Calculated properties

According to r2SCAN, MgO (P3m1) has a modulus of rigidity of 52.2 GPa, an elastic modulus of 137 GPa, a ν of 0.32, a density of 2.82 g/cm³, an inverse volume compressibility of 125 GPa and a universal anisotropic index of 0.03. Experiment gives MgO (Fm-3m) a Young's modulus of 332 GPa (298 K, Irtran 5). Experiment gives MgO (periclase (rocksalt), Fm-3m) a shear modulus of 130.2 GPa (298 K, adiabatic). Experiment gives MgO (periclase, Fm-3m) a density of 3.56 g/cm³ (synthetic). Experiment gives MgO (phase not stated) a Poisson's ratio of 0.18 (zero pressure) and a bulk modulus of 156 GPa (isothermal, Murnaghan fit to 94.1 GPa, diamond anvil compression).
According to PBEsol, intermetallic Nb4Mo (#87) (ε_biax = +0.5% in the (001) plane) has a lowest zone-center optical phonon frequency (negative if imaginary) of 166.7 cm-1.
According to PBEsol, a boron-for-zinc substitution (site 6 of 7) in ordered Mg0.125Zn0.875Se0.25Te0.75 (#8) (1/14 substitution) (remark: doubtful: it relaxed to a cell whose proportions differ from the given one's by over 8%) has a calculated largest Eg near the Fermi energy of 0.937 eV and a calculated energy gap between occupied and unoccupied states of 0.000 eV.
According to r2SCAN, CaFe2P2 (calcium iron phosphide) (#139) has a ΔHf of -0.76 eV/atom.
At the r2SCAN level, UCu2Ge2 (I4/mmm) shows a N(EF) of 0.37 per eV per atom.
According to r2SCAN, ordered K0.5Na0.5B6H6 (#1) has a ΔHf of -0.38 eV/atom.
At the HSE06 level, ordered Mg0.5Zn0.5O (#123) ((3+3) SL) shows a calculated Eg of 3.62 eV. Experiment gives Mg0.5Zn0.5O (alloy) a band gap of 4.5 eV (film, metastable solid solution).
At the HSE06 level, HfTi3V6Mo4 (Cm) shows a V/N of 15.0 Å³ per atom.
At the r2SCAN level, an intermetallic ThFe2Al10(001) slab (#63) (ThAl4-terminated, with Al beneath) shows a WF of 3.91 eV.
According to r2SCAN, La5Y11O24 (lanthanum yttrium oxide) (#1) has a formation energy relative to the convex hull of 24 meV per atom, a cohesive energy Ec of 7.12 eV/atom and a density of 5.34 g/cm³.
At the PBEsol level, YInF4 (C2/c) (on the lattice of ScInF4) (remark: without LO-TO splitting) shows a highest Γ-point phonon frequency of 532 cm-1.
At the r2SCAN level, Na4ZnNp3N8 (sodium zinc neptunium nitride) (#166) shows a magnetisation μ0M of 0.053 T.